First-principles data

Task: estimate the r2SCAN meta-GGA result for MoPt2GeSi2 [Pmc21, No. 26].
Answer: number of electrons in occupied 4d states per Mo atom 5.6, centre of gravity of the occupied Mo 4d states with respect to the Fermi energy -3.00 eV, number of electrons in occupied 5d states per Pt atom 8.9, centre of gravity of the occupied Pt 5d states with respect to the Fermi energy -4.52 eV, number of electrons in occupied 4s states per Ge atom 1.4 and centre of gravity of the occupied Ge 4s states with respect to the Fermi energy -9.64 eV

Task: estimate the r2SCAN meta-GGA result for Cu5Au6Si [Immm].
Answer: number of electrons in occupied 3d states per Cu atom 9.8, centre of gravity of the occupied Cu 3d states with respect to the Fermi energy -2.56 eV, number of electrons in occupied 5d states per Au atom 9.7, centre of gravity of the occupied Au 5d states with respect to the Fermi energy -5.05 eV, number of electrons in occupied 3p states per Si atom 3.2 and centre of gravity of the occupied Si 3p states with respect to the Fermi energy -4.88 eV

Q: What does r2SCAN meta-GGA give for Zr3Ni6Ge5 [Pmmn, No. 59]?
A: The number of electrons in occupied 4d states per Zr atom is 3.1, the centre of gravity of the occupied Zr 4d states with respect to the Fermi energy is -2.70 eV, the number of electrons in occupied 3d states per Ni atom is 8.9, the centre of gravity of the occupied Ni 3d states with respect to the Fermi energy is -2.18 eV, the number of electrons in occupied 4s states per Ge atom is 1.4 and the centre of gravity of the occupied Ge 4s states with respect to the Fermi energy is -9.58 eV.

Task: estimate the r2SCAN+U result for Bi3FeCr2O12 [C2/c].
Answer: number of electrons in occupied 3d states per Cr atom 3.9, DOS-weighted average of E − E_VBM over occupied Cr 3d states -4.21 eV, number of electrons in occupied 2p states per O atom 4.8 and DOS-weighted average of E − E_VBM over occupied O 2p states -2.65 eV

Q: What does r2SCAN meta-GGA give for Sr2Ag4InAl3 [P-4m2, No. 115]?
A: The number of electrons in occupied 3p states per Al atom is 2.6 and the centre of gravity of the occupied Al 3p states with respect to the Fermi energy is -2.27 eV.

Task: estimate the r2SCAN meta-GGA result for La2PdGe3 [Fmmm, No. 69].
Answer: number of electrons in occupied 5d states per La atom 2.0, centre of gravity of the occupied La 5d states with respect to the Fermi energy -2.36 eV, number of electrons in occupied 4f states per La atom 0.2, centre of gravity of the occupied La 4f states with respect to the Fermi energy -1.87 eV, number of electrons in occupied 4d states per Pd atom 9.3 and centre of gravity of the occupied Pd 4d states with respect to the Fermi energy -3.52 eV

Task: estimate the r2SCAN+rVV10 result for PdBiSb [F-43m, No. 216].
Answer: number of electrons in occupied 5s states per Sb atom 1.8, centre of gravity of the occupied Sb 5s states with respect to the Fermi energy -9.22 eV, number of electrons in occupied 5p states per Sb atom 3.3 and centre of gravity of the occupied Sb 5p states with respect to the Fermi energy -3.34 eV

Q: What does r2SCAN meta-GGA give for FeNi3Zn2 [P4/mmm]?
A: The number of electrons in occupied 3d states per Fe atom is 6.6, the centre of gravity of the occupied Fe 3d states with respect to the Fermi energy is -3.32 eV, the number of electrons in occupied 3d states per Ni atom is 9.0, the centre of gravity of the occupied Ni 3d states with respect to the Fermi energy is -2.02 eV, the number of electrons in occupied 3d states per Zn atom is 10 and the centre of gravity of the occupied Zn 3d states with respect to the Fermi energy is -7.49 eV.

Q: What does r2SCAN meta-GGA give for In2Ti3Se6 [P-1, No. 2]?
A: The number of electrons in occupied 5s states per In atom is 1.7, the centre of gravity of the occupied In 5s states with respect to the Fermi energy is -3.93 eV, the number of electrons in occupied 5p states per In atom is 1.1, the number of electrons in occupied 3d states per Ti atom is 2.7, the centre of gravity of the occupied Ti 3d states with respect to the Fermi energy is -2.60 eV and the number of electrons in occupied 4p states per Se atom is 4.6.

Q: What does r2SCAN meta-GGA give for Mn2Ga2Sn [C2/m, No. 12]?
A: The number of electrons in occupied 3d states per Mn atom is 5.7, the centre of gravity of the occupied Mn 3d states with respect to the Fermi energy is -2.84 eV, the number of electrons in occupied 4s states per Ga atom is 1.3, the centre of gravity of the occupied Ga 4s states with respect to the Fermi energy is -6.40 eV, the number of electrons in occupied 4p states per Ga atom is 2.2 and the centre of gravity of the occupied Ga 4p states with respect to the Fermi energy is -3.47 eV.

Q: What does r2SCAN+U give for Np2BrCl5 [Pm, No. 6]?
A: The number of electrons in occupied 6d states per Np atom is 1.6, the number of electrons in occupied 5f states per Np atom is 4.2, the DOS-weighted average of E − E_VBM over occupied Np 5f states is -0.35 eV, the number of electrons in occupied 4p states per Br atom is 5.3, the DOS-weighted average of E − E_VBM over occupied Br 4p states is -2.41 eV and the number of electrons in occupied 3p states per Cl atom is 5.4.

Task: estimate the r2SCAN meta-GGA result for MnNi14Ga [Amm2, No. 38].
Answer: number of electrons in occupied 3d states per Mn atom 5.7, centre of gravity of the occupied Mn 3d states with respect to the Fermi energy -2.89 eV, number of electrons in occupied 3d states per Ni atom 8.8, centre of gravity of the occupied Ni 3d states with respect to the Fermi energy -2.27 eV, number of electrons in occupied 4s states per Ga atom 1.3 and centre of gravity of the occupied Ga 4s states with respect to the Fermi energy -8.01 eV

Q: What does r2SCAN meta-GGA give for Ca10V6O25 [P-3, No. 147]?
A: The number of electrons in occupied 3d states per V atom is 3.0, the DOS-weighted average of E − E_VBM over occupied V 3d states is -4.15 eV, the number of electrons in occupied 2p states per O atom is 5.0 and the DOS-weighted average of E − E_VBM over occupied O 2p states is -2.97 eV.

Q: What does r2SCAN+rVV10 give for RbAgH2Br4 [I222]?
A: The number of electrons in occupied 4p states per Rb atom is 6.0, the DOS-weighted average of E − E_VBM over occupied Rb 4p states is -9.61 eV, the number of electrons in occupied 4d states per Ag atom is 9.9, the DOS-weighted average of E − E_VBM over occupied Ag 4d states is -1.94 eV, the number of electrons in occupied 1s states per H atom is 0.6 and the DOS-weighted average of E − E_VBM over occupied H 1s states is -5.45 eV.

Q: What does r2SCAN+rVV10 give for C10H12ClNO3 [P21, No. 4]?
A: The number of electrons in occupied 2p states per N atom is 3.6, the DOS-weighted average of E − E_VBM over occupied N 2p states is -3.99 eV, the number of electrons in occupied 3p states per Cl atom is 5.1 and the DOS-weighted average of E − E_VBM over occupied Cl 3p states is -2.94 eV.

Task: estimate the r2SCAN meta-GGA result for Pb2MgWO6 [Pnma, No. 62].
Answer: number of electrons in occupied 6s states per Pb atom 1.9, DOS-weighted average of E − E_VBM over occupied Pb 6s states -5.59 eV, number of electrons in occupied 6p states per Pb atom 0.9, DOS-weighted average of E − E_VBM over occupied Pb 6p states -3.21 eV, number of electrons in occupied 5d states per W atom 3.0 and DOS-weighted average of E − E_VBM over occupied W 5d states -4.75 eV

Task: estimate the r2SCAN+rVV10 result for C4H8CdF4MoN2O4 [P3221, No. 154].
Answer: number of electrons in occupied 2p states per F atom 5.6 and DOS-weighted average of E − E_VBM over occupied F 2p states -3.34 eV

Q: What does r2SCAN+U give for Ag2FeTeO6 [P21/c, No. 14]?
A: The number of electrons in occupied 4d states per Ag atom is 9.7, the centre of gravity of the occupied Ag 4d states with respect to the Fermi energy is -2.43 eV, the number of electrons in occupied 3d states per Fe atom is 5.6, the centre of gravity of the occupied Fe 3d states with respect to the Fermi energy is -6.74 eV, the number of electrons in occupied 5s states per Te atom is 0.7 and the centre of gravity of the occupied Te 5s states with respect to the Fermi energy is -10.73 eV.

Task: estimate the r2SCAN meta-GGA result for CaYPd4Sn2 [P-6m2, No. 187].
Answer: number of electrons in occupied 5p states per Sn atom 3.0 and centre of gravity of the occupied Sn 5p states with respect to the Fermi energy -2.93 eV

Q: What does r2SCAN meta-GGA give for ScNiRhIn [F-43m, No. 216]?
A: The number of electrons in occupied 3d states per Sc atom is 1.8, the centre of gravity of the occupied Sc 3d states with respect to the Fermi energy is -2.51 eV, the number of electrons in occupied 3d states per Ni atom is 8.9, the centre of gravity of the occupied Ni 3d states with respect to the Fermi energy is -2.04 eV, the number of electrons in occupied 4d states per Rh atom is 8.5 and the centre of gravity of the occupied Rh 4d states with respect to the Fermi energy is -2.66 eV.

Task: estimate the r2SCAN+rVV10 result for Ca2InAlSe5 [Cmc21].
Answer: number of electrons in occupied 5s states per In atom 1.0, DOS-weighted average of E − E_VBM over occupied In 5s states -5.65 eV, number of electrons in occupied 5p states per In atom 1.6, number of electrons in occupied 3p states per Al atom 1.7, number of electrons in occupied 4p states per Se atom 4.9 and DOS-weighted average of E − E_VBM over occupied Se 4p states -1.97 eV

Q: What does r2SCAN meta-GGA give for La2Cu2As3O [P21/m, No. 11]?
A: The number of electrons in occupied 4s states per As atom is 1.6, the centre of gravity of the occupied As 4s states with respect to the Fermi energy is -10.84 eV, the number of electrons in occupied 4p states per As atom is 3.7, the centre of gravity of the occupied As 4p states with respect to the Fermi energy is -2.89 eV, the number of electrons in occupied 2p states per O atom is 4.7 and the centre of gravity of the occupied O 2p states with respect to the Fermi energy is -3.49 eV.

Q: What does r2SCAN+rVV10 give for C4H8ClN3O [P21/c, No. 14]?
A: The number of electrons in occupied 2p states per C atom is 2.4, the DOS-weighted average of E − E_VBM over occupied C 2p states is -5.54 eV, the number of electrons in occupied 1s states per H atom is 0.6, the DOS-weighted average of E − E_VBM over occupied H 1s states is -5.82 eV, the number of electrons in occupied 2p states per O atom is 4.6 and the DOS-weighted average of E − E_VBM over occupied O 2p states is -3.02 eV.

Task: estimate the r2SCAN meta-GGA result for La2MnPd3Sb4 [P-4m2].
Answer: number of electrons in occupied 5d states per La atom 2.1, centre of gravity of the occupied La 5d states with respect to the Fermi energy -2.66 eV, number of electrons in occupied 4f states per La atom 0.2, centre of gravity of the occupied La 4f states with respect to the Fermi energy -1.75 eV, number of electrons in occupied 3d states per Mn atom 5.5 and centre of gravity of the occupied Mn 3d states with respect to the Fermi energy -3.41 eV